Computed values

Compound, Space group, System, Functional, Remark, Result
InO₃Y, P6₃cm, "(213̄0)-oriented surface, half a plane of O termination above 0.5 In (out of YInO), half a plane of O, YIn0.5O2 (out of InO3Y) and InO3Y, from the bulk band edges", r²SCAN, -, surface electron affinity 3.27 eV
NiGa2CrO6, C2/c, -, r²SCAN+U, -, bulk over shear modulus 2.44; longitudinal sound speed 7.14 km/s; transverse sound speed 3.67 km/s; mean sound speed 4.11 km/s; Debye temperature 559 K; minimum lattice thermal conductivity 1.7 W/(m K)
CrO₄Sc, I4₁/amd, initial space group I41/amd, MACE-MPA-0 (machine-learned potential), -, lowest optical phonon at the zone centre (negative if imaginary) 59.10 cm⁻¹
AgBaS₄Te₂, I4̄2m, -, r²SCAN+rVV10, -, resistivity times mean free path along worst axis 32.1 ×10⁻¹⁶ Ω m²
Ba6Ir5O16, Cmce, -, r²SCAN, -, mean Bader basin volume (Ba) 23.0 Å³; mean Bader basin volume (Ir) 11.8 Å³; mean Bader basin volume (O) 12.8 Å³
CdZnS2, Pna21, "S on Cd's site, in the growth that favours it most", r²SCAN with HSE06 band edges, -, formation energy with Fermi level at valence band top (charge +2) 1.22 eV; formation energy with Fermi level at valence band top (charge +1) 1.43 eV; formation energy with Fermi level at valence band top (charge 0) 2.13 eV; formation energy with Fermi level at valence band top (charge -1) 3.87 eV; formation energy with Fermi level at valence band top (charge -2) 5.70 eV
O₁₅Pb₅TiZr₄, Cm, "substitutional Yb impurity at the Pb site, under growth conditions most conducive to the defect, on the 2a site at (-0.0, 0, 0.41)", r²SCAN with HSE06 band edges, -, formation energy with Fermi level in mid gap 0.85 eV
ordered GaSe₀.₅S₀.₅, P2/m, "2D form, 2L", rVV10, -, cleavage energy 0.33 J/m²
ordered Ba₀.₀₆₂₅Sr₀.₈₇₅Ca₀.₀₆₂₅, P4/mmm, -, r²SCAN, -, cohesive energy 1.81 eV/atom; density 2.63 g/cm³
K2Mg5Sn3, I4/mmm, -, HSE06, -, computed band gap with spin-orbit coupling 0.00 eV
CuGaTe₂(110)/cubic CdS(110), -, -, HSE06, this method missed its lab check, conduction offset (film less substrate) 0.85 eV
TlCr3S5, C2/m, -, r²SCAN, -, computed band gap 0.82 eV